With r2SCAN, we obtain for Ca<sub>2</sub>PdAu in P2<sub>1</sub>/m, No. 11 a nearest-neighbour bond length d(Pd–Au) of 2.81 Å and a nearest-neighbour bond length d(Ca–Pd) of 3.06 Å. With HSE06 with spin–orbit coupling, we obtain for holes in TiFe<sub>4</sub>Si<sub>3</sub> in P4/mmm, No. 123 a thermoelectric power at 300 K and a carrier density of 1e+18 cm⁻³ of 487 uV/K, a thermoelectric power at 300 K and a carrier density of 1e+19 cm⁻³ of 298 uV/K and a thermoelectric power at 300 K and a carrier density of 1e+20 cm⁻³ of 141 uV/K. Calculations on Na<sub>3</sub>VO<sub>4</sub> in Pmn2<sub>1</sub>, No. 31 with r²SCANh yield a computed lowest direct bandgap of 5.55 eV, a mass density of 2.62 g/cm^3 and an energy above the lowest-energy combination of other phases of -103 meV per atom. In experiments on Na3VO4 (cubic), the density is 2.722 g/cm³. With PBE0, we obtain for substitutional tantalum on the hafnium site paired with substitutional magnesium on the hafnium site (Ta<sub>Hf</sub>–Mg<sub>Hf</sub>) in polar orthorhombic HfO<sub>2</sub> in Pca2<sub>1</sub>, No. 29 (remark: some electrons of Mg_Hf–Ta_Hf(-5) may be the host's own; Mg_Hf–Ta_Hf(-5) may not be converged) a (5-/2-) CTL above the VBM of 5.94 eV. Calculations on wurtzite MgSe in P6<sub>3</sub>mc, No. 186 with r2SCAN yield an average volume per atom of 26.3 Å³ per atom. Calculations on Yb<sub>4</sub>Os<sub>6</sub>O<sub>19</sub> in I23, No. 197 with r2SCAN yield an O 2p orbital occupancy per atom of 4.9 and a mean energy of the filled oxygen 2p states measured from the Fermi level of -4.71 eV. Calculations on SrAlTaO<sub>5</sub> in C2/c, No. 15 with r2SCAN yield a frequency ω of the strongest infrared-active mode of 567 cm-1, an absolute infrared intensity of the most intense band of 1674 km/mol, a sum of IR intensities of 8960 km/mol and a highest polar longitudinal optical phonon frequency of 865 cm-1. With r2SCAN, we obtain for the (100) surface of HfNiGe in Pnma, No. 62 (terminated by Hf over Ni) a surface formation energy of 2.52 J/m^2. With r²SCAN+rVV10, we obtain for Cs<sub>3</sub>GeSe<sub>3</sub> in C2/c, No. 15 a modulus of rigidity of 10.5 GPa, a Young's modulus of elasticity of 25.6 GPa, a Poisson's ratio of 0.22, a mass density of 4.56 g/cm^3, a bulk modulus B of 14.8 GPa and an A<sub>U</sub> of 0.46. Calculations on MgHg<sub>7</sub>S<sub>5</sub>Se<sub>3</sub> in P3m1, No. 156 with SevenNet-0 (machine-learned potential) (remark: without LO-TO splitting) yield a highest phonon wavenumber at q = 0 (without LO–TO splitting) of 308 cm-1. Calculations on CaGeS2 in P21/m with r²SCAN+rVV10 yield a VB1–VB2 splitting of 0.10 eV. Calculations on Ge2Pb3ZnO6 in P4mm with RS-DDH yield a computed energy band gap of 2.13 eV.